{"compound": "HfTiSe4", "space_group": "No. 7", "method": "PBEsol", "unit-cell volume [Å³]": 250.9, "number of atoms in the cell": 12, "volume per atom [Å³]": 20.91}